We ran r²SCAN on a-Si₀.₆₆Mg₀.₃₄O₀.₆₃₂N₀.₆₈₅ (remark: a learned potential made the glass) and found that its static dielectric constant ε0 is 9.043.
When a-(ZrO₂)₀.₅₂₁(HfO₂)₀.₄₃₈(La₂O₃)₀.₀₄₂ is calculated with r²SCAN (remark: a learned potential made the glass), the static dielectric constant ε0 is 21.5.
We ran r²SCAN on amorphous Al65B24Ge11 oxide (remark: a learned potential made the glass) and found that its static dielectric constant ε0 is 7.262.
We ran r²SCAN on a-(HfO₂)₀.₆₈₄(La₂O₃)₀.₃₁₆ (remark: a learned potential made the glass) and found that its static dielectric constant ε0 is 21.273.
When amorphous Al63La32Si5 oxide is calculated with r²SCAN (remark: a learned potential made the glass), the static dielectric constant ε0 is 13.274.
We ran r²SCAN on a-Zr₀.₈₅Ba₀.₁₅O₁.₃₄₅N₀.₃₃₆ (remark: a learned potential made the glass) and found that its static dielectric constant ε0 is 24.0.
When a-Ge₂₃Se₇₇ is calculated with r²SCAN (remark: a learned potential made the glass), the static dielectric constant ε0 is 8.051.
When a-Ge₁₈Sb₂₄S₅₈ is calculated with r²SCAN (remark: a learned potential made the glass), the static dielectric constant ε0 is 13.525.
When a-(B₂O₃)₀.₅₆₁(Al₂O₃)₀.₁₉₃(SiO₂)₀.₂₄₆ is calculated with r²SCAN (remark: a learned potential made the glass), the static dielectric constant ε0 is 4.229.
We ran r²SCAN on a-(Al₂O₃)₀.₃₅₃(MgO)₀.₃₇₄(SiO₂)₀.₁₈₇(Y₂O₃)₀.₀₈₆ (remark: a learned potential made the glass) and found that its static dielectric constant ε0 is 9.353.
We ran r²SCAN on a-Sb₄₄Se₅₆ (remark: a learned potential made the glass) and found that its static dielectric constant ε0 is 27.074.
We ran r²SCAN on a-(Y₂O₃)₀.₈₆(La₂O₃)₀.₀₈(Al₂O₃)₀.₀₆ (remark: a learned potential made the glass) and found that its static dielectric constant ε0 is 17.679.